* tetragonal Ba7Fe2O10 in I4/mmm: r2SCAN+U unit cell volume (Z = 2) 687.4 Å³
* rhombohedral Y7LuC3N in R3m: r2SCAN unit-cell volume (hexagonal axes) 798.7 Å³, number of formula units Z 3
* D022 VNi3: PBEsol volume of the unit cell 86.09 Å³, number of atoms in the cell 8, volume per atom 10.76 Å³
* SbCNCl6 in I4: optB86b-vdW unit cell volume (18 atoms) 614.2 Å³
* wurtzite CdO in P63mc: revPBE+D3(BJ) cell volume (Z = 2) 67.15 Å³
* orthorhombic Na3Zn2O4 in Pnnm: r2SCAN conventional cell volume 221.6 Å³, number of atoms in the cell 18
* orthorhombic MgTiAg4 in Cmmm: HSE06 unit-cell volume (Z = 2) 207.4 Å³
* FeNi3 in I4/mmm: PBEsol (remark: not the ground state; doubtful) unit cell volume (Z = 2) 84.40 Å³
* cubic Li2Pt3B in P4332: AM05 cell volume (Z = 4) 307.2 Å³
* rhombohedral CrCu3Te3Se in R3m: HSE06 cell volume V (hexagonal axes, Z = 3) 624.8 Å³, volume per atom 26.03 Å³
* monoclinic Ba2SrAl2Sb4 in C2/m: r2SCAN+rVV10 volume of the unit cell 601.2 Å³, number of atoms in the cell 18
* tetragonal SrAg4 in I4/mmm: r2SCAN cell volume V 223.0 Å³, number of formula units Z 2, volume per atom 22.30 Å³
* triclinic Ti3Mo18Re6Se32 in P1: r2SCAN unit-cell volume (Z = 1) 1256 Å³
* hexagonal Zr5CdPb3 in P63/mcm: PBEsol cell volume 394.9 Å³, number of atoms in the cell 18
* rhombohedral ordered ScIn0.5Ga0.5O3 in R3: MACE-MPA-0+D3(BJ) (machine-learned potential) unit cell volume (hexagonal axes, 30 atoms) 346.2 Å³
* tetragonal Zn4SeS2Te in I-4: HSE06 cell volume 364.5 Å³, number of formula units Z 2, volume per atom 22.78 Å³
* TlPdF6 in P-1: r2SCAN+rVV10 unit-cell volume (8 atoms) 109.1 Å³
* orthorhombic YCrB4 in Cmmm: PET-OMat-S (machine-learned potential) unit cell volume (Z = 4) 233.8 Å³, volume per atom 9.743 Å³
* MnCo2Ni12 in C2/m: r2SCAN unit cell volume (30 atoms) 322.2 Å³
* monoclinic Be2Sn2BiSb3 in C2: MACE-MPA-0 (machine-learned potential) cell volume 463.9 Å³, number of atoms in the cell 16
* tetragonal Ga11Se16 in P-4m2: r2SCAN unit-cell volume (27 atoms) 613.2 Å³
* rhombohedral Bi2Te3 in R-3m: SevenNet-l3i5+D3(BJ) (machine-learned potential) cell volume (hexagonal axes, Z = 3) 503.2 Å³
* cubic MgLiSn in F-43m: PET-MAD-S 1.6 (machine-learned potential) volume of the conventional unit cell (Z = 4) 264.6 Å³, volume per atom 22.05 Å³
* TiSi2C3 in P3m1: LDA unit cell volume 132.1 Å³, number of atoms in the cell 12
* orthorhombic Li4FeN2 in Immm: r2SCAN unit-cell volume 173.3 Å³, number of formula units Z 2, volume per atom 12.38 Å³
* CsRbTl2BrCl5 in Imm2: PBEsol+D3(BJ) volume of the conventional unit cell 668.3 Å³, number of formula units Z 2
* Nb3B2 in P4/mbm: r2SCAN volume of the unit cell (10 atoms) 126.9 Å³, volume per atom 12.69 Å³
* monoclinic YGa3N4 in Pm: PET-OMat-S (machine-learned potential) conventional cell volume (8 atoms) 106.4 Å³
* tetragonal ScZrV2Bi2 in I4mm: LDA cell volume 236.1 Å³, number of formula units Z 2
* rhombohedral MnNi3Te3Se in R3m: MACE-MPA-0 (machine-learned potential) unit cell volume (hexagonal axes, Z = 3) 527.3 Å³
* NiSi in Fm-3m: PBE volume of the conventional unit cell 106.6 Å³, number of formula units Z 4
* rhombohedral ScCl3 in R-3: PET-OMAD-S+D3(BJ) (machine-learned potential) unit cell volume (hexagonal axes, 24 atoms) 576.9 Å³, volume per atom 24.04 Å³